1. HfScCo4Si4 [Cmmm]: PBEsol orientation-averaged linear thermal expansion coefficient α_L(300 K) 7.700 ×10⁻⁶ K⁻¹, heat-capacity-weighted average of the mode Grüneisen parameters at room temperature 1.601, C_p at room temperature 217.5 J/(mol K), S(298.15 K) 229.9 J/(mol K)
2. rhombohedral AlRh [R-3m]: PBEsol orientation-averaged linear thermal expansion coefficient α_L(300 K) 8.663 ×10⁻⁶ K⁻¹, heat-capacity-weighted average of the mode Grüneisen parameters at room temperature 1.959, C_p at room temperature 45.44 J/(mol K), S(298.15 K) 50.54 J/(mol K)
3. tetragonal ordered Zn0.5Hg0.5Te [P-4m2]: PBE orientation-averaged linear thermal expansion coefficient α_L(300 K) 10.26 ×10⁻⁶ K⁻¹, heat-capacity-weighted average of the mode Grüneisen parameters at room temperature 0.961, C_p at room temperature 49.20 J/(mol K), S(298.15 K) 96.98 J/(mol K)
4. cubic Zr3TaC4 [Pm-3m]: PET-OMAD-S (machine-learned potential) orientation-averaged linear thermal expansion coefficient α_L(300 K) 6.522 ×10⁻⁶ K⁻¹, heat-capacity-weighted average of the mode Grüneisen parameters at room temperature 1.810, C_p at room temperature 150.88 J/(mol K), S(298.15 K) 140.08 J/(mol K)